Simulation summary

GeSiO4 (space group No. 152), Al incorporated on the Si sublattice (AlSi) | DD-RSH-CAM (remark: further charges may be stable) | acceptor ionization energy (0/-1): 3.51 eV | (0/-1) acceptor level below the conduction band: 5.82 eV
BaSi2O2N2 (space group Pbcn), N on Si's site | r²SCAN with HSE06 band edges | (+1/-1) transition level above the valence band: 2.44 eV | (+1/-1) transition level below the conduction band: 2.00 eV | (-1/-2) double acceptor level above the valence band: 3.34 eV | (-1/-2) double acceptor level below the conduction band: 1.10 eV | (-2/-3) triple acceptor level above the valence band: 4.42 eV | (-2/-3) triple acceptor level below the conduction band: 0.02 eV
HgIn4As4Se (space group No. 160), C incorporated on the As sublattice (CAs), Wyckoff site 3a, x = 0, y = 0, z = 0.25 | HSE06 | acceptor ionization energy (0/-1): 0.03 eV | (0/-1) acceptor level below the conduction band: 0.27 eV
Cd3Se2S (space group Cc), S vacancy | HSE06 (remark: further charges may be stable) | (+2/0) transition level above the valence band: 1.17 eV | (+2/0) transition level below the conduction band: 0.52 eV
a-LaAlO3, Si incorporated on the O site (SiO), arithmetic mean over sites | r2SCAN (remark: the same calculation in HSE06 failed its lab check; a learned potential made the glass) | (+2/-2) transition level above the valence band: 3.27 eV
BaSi2P2 (space group P42mc), Si vacancy, site 4e at 0.17 0.5 0.61 | r²SCAN with HSE06 band edges (remark: further charges may be stable) | (+2/+1) double donor level above the valence band: 0.13 eV | (+2/+1) double donor level below the conduction band: 1.21 eV | (+1/0) donor level above the valence band: 0.46 eV | donor ionization energy (+1/0): 0.88 eV | (0/-2) transition level above the valence band: 1.18 eV | (0/-2) transition level below the conduction band: 0.16 eV
ZnInGaO4 (space group No. 160), O self-interstitial (O_i) | DD-RSH-CAM | (+1/0) donor level above the valence band: 2.19 eV | donor ionization energy (+1/0): 2.28 eV | (0/-2) transition level above the valence band: 3.83 eV | (0/-2) transition level below the conduction band: 0.64 eV
magnesite (MgCO3), Sc incorporated on the Mg sublattice (ScMg) | r²SCAN with HSE06 band edges | (-2/-3) triple acceptor level above the valence band: 7.08 eV